{"compound": "tetragonal Ga2AsP (001) [zincblende (100)]/rock-salt HoN (100) interface", "method": "r2SCAN+rVV10 with HSE06 band edges", "remark": "4f levels left out", "valence band lineup (Ga2AsP measured from HoN) [eV]": 0.73, "conduction band lineup (Ga2AsP measured from HoN) [eV]": 1.66}
{"compound": "orthorhombic MgSiN2 (100)/hexagonal ZnO (10-10) interface", "method": "r2SCAN+rVV10 with HSE06 band edges", "valence band lineup (MgSiN2 measured from ZnO) [eV]": 0.547, "conduction band lineup (MgSiN2 measured from ZnO) [eV]": 3.61}
{"compound": "orthorhombic Ca2SnO4 (101)/cubic GaP (110) interface", "method": "r2SCAN+rVV10 with HSE06 band edges", "valence band lineup (Ca2SnO4 measured from GaP) [eV]": -2.20, "conduction band lineup (Ca2SnO4 measured from GaP) [eV]": 0.0647}
{"compound": "InSe (0001) (P63/mmc)/orthorhombic KCuO2 (010) interface", "method": "r2SCAN+rVV10 with HSE06 band edges", "valence band lineup (InSe measured from KCuO2) [eV]": -0.263, "conduction band lineup (InSe measured from KCuO2) [eV]": -2.08}
{"compound": "orthorhombic MgTe2O5 (010)/monoclinic SrGeO3 (11-1) interface", "method": "r2SCAN+rVV10 with HSE06 band edges", "valence band lineup (MgTe2O5 measured from SrGeO3) [eV]": 1.47, "conduction band lineup (MgTe2O5 measured from SrGeO3) [eV]": -0.53}
{"compound": "cubic CuI (110)/rhombohedral Al2O3 (0001) interface", "method": "r2SCAN+rVV10 with HSE06 band edges", "valence band lineup (CuI measured from Al2O3) [eV]": 2.38, "conduction band lineup (CuI measured from Al2O3) [eV]": -3.26}
{"compound": "P21/m ZrS3(001) on F-43m SiC(110)", "method": "r2SCAN+rVV10 with HSE06 band edges", "valence band lineup (ZrS3 measured from SiC) [eV]": 0.23, "conduction band lineup (ZrS3 measured from SiC) [eV]": -0.03}
{"compound": "cubic BaO (100)/monoclinic V2Se9 (110) interface", "method": "r2SCAN+rVV10 with HSE06 band edges", "valence band lineup (BaO measured from V2Se9) [eV]": -0.06, "conduction band lineup (BaO measured from V2Se9) [eV]": 1.64}
{"compound": "cubic CdS (100)/cubic CsF (100) interface", "method": "r2SCAN+rVV10 with HSE06 band edges", "valence band lineup (CdS measured from CsF) [eV]": 2.47, "conduction band lineup (CdS measured from CsF) [eV]": -2.76}
{"compound": "rhombohedral RbYS2 (0001)/orthorhombic La3TaO7 (110) interface", "method": "r2SCAN+rVV10 with HSE06 band edges", "valence band lineup (RbYS2 measured from La3TaO7) [eV]": -0.0376, "conduction band lineup (RbYS2 measured from La3TaO7) [eV]": -1.74}
{"compound": "tetragonal HfO2 (101)/monoclinic PrCuS2 (001) interface", "method": "r2SCAN+rVV10 with HSE06 band edges", "remark": "4f levels left out", "valence band lineup (HfO2 measured from PrCuS2) [eV]": -2.45, "conduction band lineup (HfO2 measured from PrCuS2) [eV]": 1.79}
{"compound": "orthorhombic SrZrO3 (010)/tetragonal Ba2SnO4 (001) interface", "method": "r2SCAN+rVV10 with HSE06 band edges", "valence band lineup (SrZrO3 measured from Ba2SnO4) [eV]": -0.123, "conduction band lineup (SrZrO3 measured from Ba2SnO4) [eV]": 0.759}